Simulation summary

Within r²SCAN+D3(BJ)-ATM, FrRbK₂OBr₂ in I4mm, No. 107 is found to have a cell volume V (Z = 2) of 483.4 Å³ and a volume per atom of 34.53 Å³.

stannite-type copper cadmium tin selenide was studied in r2SCAN, where its cell volume V (Z = 2) equals 393.4 Å³.

Within r2SCAN, barium holmium tantalate (Ba₂HoTaO₆) in I4/m, No. 87 is found to have a cell volume V (20 atoms) of 299.6 Å³.

tungsten phosphide (WP) in P6̄m2, No. 187 was studied in r²SCAN-L, where its cell volume V (2 atoms) equals 29.26 Å³.

Within PBEsol, HfSi6C3Ge4 in R3m is found to have a cell volume V (hexagonal axes, 42 atoms) of 704.1 Å³.

Within PET-OMAD-S (machine-learned potential), cristobalite-type germanium dioxide in P4₁2₁2, No. 92 is found to have a cell volume V (Z = 4) of 177.9 Å³ and a volume per atom of 14.82 Å³.

KBaNb₂Se₆ in P6̄m2, No. 187 was studied in r²SCAN+rVV10, where its cell volume V equals 265.6 Å³, its number of formula units Z equals 1 and its volume per atom equals 26.56 Å³.

RbBS2 in R3m was studied in r²SCAN+rVV10, where its cell volume V (hexagonal axes, 36 atoms) equals 1026 Å³.

Within PBEsol, YbSnAs in P4/nmm, No. 129 is found to have a cell volume V (Z = 2) of 149.5 Å³.

Cs5H3F2 in C2/m was studied in r2SCAN, where its cell volume V (Z = 2) equals 596.2 Å³.

Fe₃Ru₃Ag in P3m1, No. 156 was studied in r2SCAN, where its cell volume V (Z = 1) equals 94.71 Å³.

Within PET-OMat-S (machine-learned potential), Fe7Sn in I4/mmm is found to have a cell volume V of 202.2 Å³ and a number of formula units Z of 2.